Calculated properties

Q: What does DFT (r2SCAN) give for Sc4N2Se3 in C2/m (at 600 K)?
A: The cubic-to-harmonic force ratio in percent at classical thermal displacements is 21, the four-phonon share of heat-carrying phonon scattering in per cent is 18 and the percentage of lattice thermal conductivity from wave-like tunnelling is 11.

Q: What does DFT (r2SCAN) give for CaCu3O4 (calcium copper oxide) in Pm-3n (T = 300 K)?
A: The cubic-to-harmonic force ratio in percent at classical thermal displacements is 19, the four-phonon share of heat-carrying phonon scattering in per cent is 4 and the percentage of lattice thermal conductivity from wave-like tunnelling is 4.

Task: estimate the r²SCAN+rVV10 result for Ba6As3O in Cmc2_1 (T = 300 K).
Answer: cubic-to-harmonic force ratio in percent at classical thermal displacements 23, four-phonon share of heat-carrying phonon scattering in per cent 6 and percentage of lattice thermal conductivity from wave-like tunnelling 16

Q: What does DFT (r2SCAN) give for TiMnIrGe (titanium manganese iridium germanide) in F-43m (T = 300 K)?
A: The cubic-to-harmonic force ratio in percent at classical thermal displacements is 12, the four-phonon share of heat-carrying phonon scattering in per cent is 4 and the percentage of lattice thermal conductivity from wave-like tunnelling is 0.00.

Task: estimate the r²SCAN+U result for BaSr4Fe5O15 (barium strontium iron oxide) in P4/mmm (T = 300 K).
Answer: cubic-to-harmonic force ratio in percent at classical thermal displacements 17 and four-phonon share of heat-carrying phonon scattering in per cent 9

Q: What does r²SCAN+rVV10 give for KGdGeS4 in P2_1 (T = 300 K)?
A: The cubic-to-harmonic force ratio in percent at classical thermal displacements is 19, the four-phonon share of heat-carrying phonon scattering in per cent is 11 and the percentage of lattice thermal conductivity from wave-like tunnelling is 12.

Q: What does DFT (r2SCAN) give for CaCuGeO4·H2O in P2_1/c (T = 600 K)?
A: The cubic-to-harmonic force ratio in percent at classical thermal displacements is 24 and the percentage of lattice thermal conductivity from wave-like tunnelling is 27.

Q: What does r²SCAN+rVV10 give for AuSiF6 in P-1 (T = 300 K)?
A: The cubic-to-harmonic force ratio in percent at classical thermal displacements is 16.

Q: What does r²SCAN+rVV10 give for Zn2GaCr3Te8 in R-3m (at 300 K)?
A: The cubic-to-harmonic force ratio in percent at classical thermal displacements is 19, the four-phonon share of heat-carrying phonon scattering in per cent is 7 and the percentage of lattice thermal conductivity from wave-like tunnelling is 2.

Task: estimate the DFT (r2SCAN) result for anti-Ruddlesden-Popper Na4OI2 (T = 300 K).
Answer: cubic-to-harmonic force ratio in percent at classical thermal displacements 25, four-phonon share of heat-carrying phonon scattering in per cent 15 and percentage of lattice thermal conductivity from wave-like tunnelling 11

Q: What does r²SCAN+rVV10 give for GeTeSe in P2_1/m (T = 600 K)?
A: The cubic-to-harmonic force ratio in percent at classical thermal displacements is 28, the four-phonon share of heat-carrying phonon scattering in per cent is 18 and the percentage of lattice thermal conductivity from wave-like tunnelling is 15.

Task: estimate the DFT (r2SCAN) result for Ge(PO4)F in Pnma (T = 300 K).
Answer: cubic-to-harmonic force ratio in percent at classical thermal displacements 12, four-phonon share of heat-carrying phonon scattering in per cent 12 and percentage of lattice thermal conductivity from wave-like tunnelling 6

Task: estimate the r²SCAN+U result for Mg2MnO4 in Cmmm (at 600 K).
Answer: cubic-to-harmonic force ratio in percent at classical thermal displacements 19, four-phonon share of heat-carrying phonon scattering in per cent 9 and percentage of lattice thermal conductivity from wave-like tunnelling 5

Task: estimate the DFT (r2SCAN) result for Cu3Cr8SnS16 (copper chromium tin sulfide) in R3m (T = 300 K).
Answer: cubic-to-harmonic force ratio in percent at classical thermal displacements 17, four-phonon share of heat-carrying phonon scattering in per cent 5 and percentage of lattice thermal conductivity from wave-like tunnelling 3

Q: What does DFT (r2SCAN) give for monoclinic KErW2O8 (T = 300 K)?
A: The cubic-to-harmonic force ratio in percent at classical thermal displacements is 14, the four-phonon share of heat-carrying phonon scattering in per cent is 10 and the percentage of lattice thermal conductivity from wave-like tunnelling is 13.

Q: What does DFT (r2SCAN) give for RbVO3 in Pbcm (at 300 K)?
A: The cubic-to-harmonic force ratio in percent at classical thermal displacements is 16.

Task: estimate the DFT (r2SCAN) result for YScO3 (yttrium scandium oxide) in R-3 (T = 600 K).
Answer: cubic-to-harmonic force ratio in percent at classical thermal displacements 20, four-phonon share of heat-carrying phonon scattering in per cent 6 and percentage of lattice thermal conductivity from wave-like tunnelling 13

Q: What does DFT (r2SCAN) give for CuCd2(PO4)2 in P-1 (T = 600 K)?
A: The cubic-to-harmonic force ratio in percent at classical thermal displacements is 20, the four-phonon share of heat-carrying phonon scattering in per cent is 26 and the percentage of lattice thermal conductivity from wave-like tunnelling is 21.

Q: What does DFT (r2SCAN) give for Ba3Al2N4 in C2/c (at 300 K)?
A: The cubic-to-harmonic force ratio in percent at classical thermal displacements is 16, the four-phonon share of heat-carrying phonon scattering in per cent is 15 and the percentage of lattice thermal conductivity from wave-like tunnelling is 19.

Q: What does DFT (r2SCAN) give for Mg2(SeO3)F2 in Pnma (T = 300 K)?
A: The cubic-to-harmonic force ratio in percent at classical thermal displacements is 15, the four-phonon share of heat-carrying phonon scattering in per cent is 4 and the percentage of lattice thermal conductivity from wave-like tunnelling is 8.

Q: What does DFT (r2SCAN) give for filled skutterudite CeOs4P12 (T = 300 K)?
A: The cubic-to-harmonic force ratio in percent at classical thermal displacements is 12, the four-phonon share of heat-carrying phonon scattering in per cent is 3 and the percentage of lattice thermal conductivity from wave-like tunnelling is 1.

Q: What does r²SCAN+rVV10 give for AuF (gold fluoride) in Pnma (T = 300 K)?
A: The cubic-to-harmonic force ratio in percent at classical thermal displacements is 18, the four-phonon share of heat-carrying phonon scattering in per cent is 17 and the percentage of lattice thermal conductivity from wave-like tunnelling is 2.

Q: What does DFT (r2SCAN) give for CaRh2B2 (calcium rhodium boride) in Fddd (T = 300 K)?
A: The cubic-to-harmonic force ratio in percent at classical thermal displacements is 15, the four-phonon share of heat-carrying phonon scattering in per cent is 4 and the percentage of lattice thermal conductivity from wave-like tunnelling is 2.

Task: estimate the r²SCAN+U+rVV10 result for CsMn4Cl9 (cesium manganese chloride) in I4_1/a (T = 300 K).
Answer: cubic-to-harmonic force ratio in percent at classical thermal displacements 24, four-phonon share of heat-carrying phonon scattering in per cent 11 and percentage of lattice thermal conductivity from wave-like tunnelling 33